Computed values

formula  space group  theory  calculated offset of the lowest direct bandgap above the fundamental bandgap with the GLLB-SC functional [eV]
Ga3 K1  I4̄m2, #119  GLLB-SC  0.11